Simulation summary

Sc6Fe2Tl (Immm, no. 71) by r²SCAN → cell volume (36 atoms) 757.1 Å³
NiPt7Al4 (Pm, no. 6) by r²SCAN → cell volume 170.7 Å³, number of atoms in the cell 12
GaAl3BSb5 (R3m, no. 160) by HSE06 → cell volume (hexagonal axes, 30 atoms) 809.2 Å³
anticotunnite lithia by r2SCAN+D3(BJ)-ATM → cell volume (12 atoms) 88.92 Å³
WO3 (P63/m) by r2SCAN+U → cell volume (Z = 6) 369.8 Å³, volume per atom 15.41 Å³
HfSnS4 (P21, no. 4) by PBEsol → cell volume (Z = 2) 254.1 Å³
Ta9W3Fe14 (R3m, no. 160) by r²SCAN → cell volume (hexagonal axes, Z = 3) 1094 Å³
AuCuSn2 (P-3m1, no. 164) by optB88-vdW → cell volume (4 atoms) 86.87 Å³
Ga (R-3m) by MS-PBEl → cell volume (hexagonal axes, 36 atoms) 796.9 Å³
ZrSc2Sn (P4/mmm, no. 123) by r²SCAN → cell volume (Z = 1) 90.00 Å³
Fe3GaSi2 (P212121) by r²SCAN → cell volume (24 atoms) 278.9 Å³
Sn5SiGe6 (P31m, no. 157) by r²SCAN → cell volume 327.8 Å³, number of formula units Z 1